Simulation summary

Co2PdBi (P4/nmm) by r²SCAN+rVV10 (remark: the magnetic order is undecided) → total magnetic moment per atom 0.00 μ_B/atom
Pu2RhCu3 (R-3m) by r2SCAN → total magnetic moment per atom 0.00 μ_B/atom
Mn6GeSi (Amm2) by r2SCAN → total magnetic moment per atom 0.62 μ_B/atom
HfTi2Zn9 (R-3m) by r2SCAN → total magnetic moment per atom 0.00 μ_B/atom
SrNi2O4 (P21/m) by r²SCAN+U → total magnetic moment per atom 0.00 μ_B/atom
Gd2RuO5 (C2) by r2SCAN → total magnetic moment per atom 0.00 μ_B/atom
NaIn2VCl6 (Pnnm) by r²SCAN+U+rVV10 → total magnetic moment per atom 0.00 μ_B/atom
NiUCl6 (C2/m) by r²SCAN+U+rVV10 → total magnetic moment per atom 0.00 μ_B/atom
Mo3S4 (P-1) by r2SCAN → total magnetic moment per atom 0.00 μ_B/atom
Mg3Au2 (I4/mmm) by r2SCAN → total magnetic moment per atom 0.00 μ_B/atom
CsTl2Cu2F7 (I4/mmm) by r²SCAN+U → total magnetic moment per atom 0.00 μ_B/atom
B2 TiNi by HSE06+D3 → total magnetic moment per atom 1.00 μ_B/atom
VSn3Se8 (P-3m1) by BEEF-vdW → total magnetic moment per atom 0.11 μ_B/atom
CuSiTe2 (P3m1) by r2SCAN → total magnetic moment per atom 0.00 μ_B/atom
ZrTaRu2 (Fm-3m) by r2SCAN → total magnetic moment per atom 0.08 μ_B/atom
Pt5Ni2 (I4/mmm), +1.5% uniaxial strain along [110] by MS-PBEl → total magnetic moment per atom 0.30 μ_B/atom
MnMoCo2 (P4/mmm) by SOGGA → total magnetic moment per atom 0.27 μ_B/atom
RuAl2Si (Pmma) by r2SCAN → total magnetic moment per atom 0.00 μ_B/atom
Tm3Sc2Al3O12 garnet by r2SCAN (remark: 4f moments left out) → total magnetic moment per atom 0.00 μ_B/atom
AgAsO3 (P6322) by r2SCAN → total magnetic moment per atom 0.00 μ_B/atom
K2Na2NpO4 (C2/m) by r²SCAN+U → total magnetic moment per atom 0.33 μ_B/atom
ScPtCoIn (F-43m) by LDA → total magnetic moment per atom 0.23 μ_B/atom
Nb2CoNi3Si4 (C222) by vdW-DF-C09 → total magnetic moment per atom 0.07 μ_B/atom
Tl2BiNpO8 (Cmmm) by r2SCAN → total magnetic moment per atom 0.00 μ_B/atom